Calculated properties

- Bi2OS2 (space group P4/nmm, tetragonal): r2SCAN and r2SCAN+rVV10 εs 135.0
- MgTe (space group F-43m, cubic), uniaxial strain ε = +1% along [001]: DFT (PBEsol) εs 7.9 [experimental value: unstrained MgTe (β, wurtzite, P63mc): static permittivity = 6.1]
- RbNaZnS2 (space group C2/c, monoclinic), shear strain of +1.8% between the [010] and [100] directions: DFT (PBEsol) εs 10.4
- AgPS (space group Pnma, orthorhombic): r2SCAN meta-GGA εs 11.1
- RuP3 (space group P-1, triclinic): r2SCAN meta-GGA εs 20.6
- KClF (space group I4/mmm): r2SCAN meta-GGA εs 7.1
- CdZnSi2P4 (space group I-4, tetragonal): r2SCAN meta-GGA εs 11.8
- AuAgF6 (space group R-3, rhombohedral): DFT (PBEsol) (remark: doubtful) εs 18.0
- rocksalt CaTe: PBE0 εs 11.4
- CaBeNH (space group P3m1, trigonal): DFT (PBEsol) εs 13.1
- Ti(TeO3)2 (space group P21/c): r2SCAN meta-GGA εs 24.7
- GaAlSb2 (space group I-42d, tetragonal): r2SCAN and r2SCAN+rVV10 εs 13.4